DFT results

r2SCAN meta-GGA predicts that LaCo5 (Imma, No. 74) has a M_tot per f.u. of 7.70 μB.

r2SCAN meta-GGA gives Zr26PtP27 (Fm-3m, No. 225) a M_tot per f.u. of 0.00 μB.

HSE06 hybrid DFT predicts that MgBe2F6 (P4_32_12, No. 96) has a M_tot per f.u. of 0.00 μB.

r²SCAN+rVV10 gives Hg3IrBr9 (P-3, No. 147) a M_tot per f.u. of 0.00 μB.

DFT (PBEsol) predicts that YHf3N4 (P6_3/mmc, No. 194) has a M_tot per f.u. of 0.00 μB.

r2SCAN meta-GGA predicts that Mg4CdSe5 (R3m, No. 160) has a M_tot per f.u. of 0.00 μB.

HISS gives Cu2MnHfS4 (Fmm2, No. 42) a M_tot per f.u. of 0.00 μB.

r2SCAN meta-GGA gives LiAlSi2O6 (Fmm2) a M_tot per f.u. of 0.00 μB.

r²SCAN+rVV10 gives SrSiN2 (P2_1/c, No. 14) a M_tot per f.u. of 0.00 μB.

HSEsol predicts that Na2InGaTe4 (I-42m) has a M_tot per f.u. of 0.00 μB.

DFT (PBEsol) predicts that Ba3TaTi2O9 (P4/mmm, No. 123) has a M_tot per f.u. of 0.28 μB.

r²SCAN+U predicts that Li3NiO2F2 (I4/mmm, No. 139) (remark: the magnetic order is undecided) has a M_tot per f.u. of 1.00 μB.

r²SCAN+U predicts that Cu2O (Aem2, No. 39) has a M_tot per f.u. of 0.00 μB.

r2SCAN meta-GGA predicts that MoZn4In8Sn3P15O (Pm, No. 6) (remark: the magnetic order is undecided) has a M_tot per f.u. of 1.19 μB.

r²SCAN+rVV10 predicts that BaTa2S4 (Pbcm, No. 57) has a M_tot per f.u. of 0.00 μB.

r²SCAN+rVV10 gives InTeI (P3m1) a M_tot per f.u. of 0.00 μB.

r2SCAN meta-GGA predicts that LiCa3IrO6 (R-3c) has a M_tot per f.u. of 0.00 μB.

DFT-LDA gives Co5Al4Ge (P4/mmm) (remark: other calculations of this phase find no net moment) a M_tot per f.u. of 0.89 μB.

HSE06+D3 gives PBr5 (Pbcm, No. 57) a M_tot per f.u. of 0.00 μB.

DFT (PBEsol) predicts that Cr6FeNi5 (Immm, No. 71) (remark: another spin order may be lower) has a M_tot per f.u. of 15.45 μB.

OFR2 gives Co3N (P6_322, No. 182) (remark: other calculations of this phase find no net moment) a M_tot per f.u. of 2.79 μB.

DFT (PBEsol) predicts that TiW3C2N2 (P3m1, No. 156) has a M_tot per f.u. of 0.44 μB.

r²SCAN+rVV10 predicts that BaBi2O6 (P-31m) has a M_tot per f.u. of 0.00 μB.

r2SCAN meta-GGA gives Mn2TlSbTe (I4mm, No. 107) a M_tot per f.u. of 0.00 μB.

r2SCAN meta-GGA predicts that Cd2IBr (P3m1, No. 156) has a M_tot per f.u. of 0.00 μB.

HSE06 hybrid DFT gives AgTaO3 (R-3, No. 148) a M_tot per f.u. of 0.00 μB.

r2SCAN meta-GGA gives LuNi4GeB (F-43m, No. 216) a M_tot per f.u. of 0.00 μB.

DFT (PBEsol) predicts that YZr5N6 (C2/m, No. 12) has a M_tot per f.u. of 0.00 μB.

optB86b-vdW predicts that KTlCl2 (P4/mmm, No. 123) has a M_tot per f.u. of 0.00 μB.

r2SCAN meta-GGA predicts that Zr3O2 (R3m, No. 160) has a M_tot per f.u. of 0.00 μB.

r2SCAN meta-GGA gives CuAl4As3Te2 (I-4m2, No. 119) a M_tot per f.u. of 0.00 μB.

DFT (PBEsol) gives H4NiO2Br2 (C2/m, No. 12) (remark: another spin order may be lower) a M_tot per f.u. of 2.00 μB.